Computed values

[r²SCAN with HSE06 band edges] AlO₆ScTe in P3̄1c, trigonal, nitrogen dopant on an oxygen site: unpaired electrons (charge +3) = 0.00, unpaired electrons (charge +2) = 1, unpaired electrons (charge +1) = 0.00, unpaired electrons (charge 0) = 1, unpaired electrons (charge -1) = 0.00
[HSE06 hybrid DFT] monoclinic hafnium oxide, strontium dopant on a hafnium site adjacent to a tin dopant on a hafnium site (remark: some electrons of Sn_Hf–Sr_Hf(-4) may be the host's own): binding energy (positive if they attract) (Fermi level at the conduction band's bottom) = -0.61 eV
[DFT (PBEsol)] Al₂PtRu in P4/mmm, tetragonal: volume = 13.5 Å³ per atom
[r²SCAN with HSE06 band edges] Bi12GeO20 in I23, interstitial H, in the growth that favours it most: formation energy with Fermi level in mid gap = 0.26 eV
[r2SCAN meta-GGA] Ba6Ag5Ga in Immm: colour CIELAB (L*) = 66, colour CIELAB (a*) = -2, colour CIELAB (b*) = -16, colour CIELAB (C*) = 16
[HSE06 hybrid DFT] Ge₇N₁₀Sr in Pc, monoclinic: calculated band gap = 3.71 eV
[r2SCAN meta-GGA] CoO₆PbRu in P312, trigonal, neutral oxygen vacancy, 27-atom cell: density of states within about 0.4 eV of the Fermi level = 0.322 states/eV per atom, spin polarisation near the Fermi level = 48.73 %
[r²SCAN+rVV10] Bi₆In₁₂Sr in R3̄, rhombohedral: plasma frequency = 3.70 eV, rms Fermi velocity = 5.67 ×10⁵ m/s, resistivity times mean free path = 21.7 ×10⁻¹⁶ Ω m², lowest plasma frequency = 3.64 eV, highest plasma frequency = 3.81 eV, resistivity times mean free path along best axis = 20.7 ×10⁻¹⁶ Ω m²
[r2SCAN meta-GGA] O₂₁Si₆Sr₇Zr in R3̄, rhombohedral: energy above hull = 24 meV/atom, cohesive energy = 6.32 eV/atom, density = 3.95 g/cm³
[GW (G₀W₀@r²SCAN)] B₆Cs₂H₂₄LiY in Fm3̄, cubic: calculated least direct gap = 8.20 eV, quasiparticle weight at valence top = 0.81, quasiparticle weight at conduction bottom = 0.83, calculated band gap with spin-orbit coupling = 8.18 eV, calculated least direct gap with spin-orbit coupling = 8.18 eV
[r²SCAN+rVV10] LaSe₂ (lanthanum diselenide) in P2₁/c, monoclinic, (001) slab, terminated by LaSe₂ over LaSe₂, LaSe₂, LaSe₂ and LaSe: tensile surface stress averaged over directions = 0.0 N/m
[DFT (PBEsol)] MnGa2O4 in C2/m (remark: not the ground state): lowest optical phonon at the zone centre (negative if imaginary) = 64.95 cm⁻¹
[r²SCAN+rVV10] AsS₂Sb₂ in C2/m, monoclinic, neutral antimony vacancy, site 4i at 0.05 0 0.33, Sb-rich (remark: ends as S on Sb's site beside a vacancy of S): defect formation energy = 1.57 eV
[AM05] As₄GeMg₂Si in I4̄, tetragonal (remark: without LO-TO splitting): top optical phonon = 385 cm⁻¹
[r²SCAN with HSE06 band edges] Ba₈In₈O₁₉ in Cm, monoclinic, chlorine dopant on an oxygen site, site 4b at 0.28 0.39 0.22, in the growth that favours it most (remark: further charges may be stable): formation energy with Fermi level at valence band top (charge -1) = 4.18 eV
[HSE06 hybrid DFT] La2NiSiI2 in P3m1: calculated band gap = 0.53 eV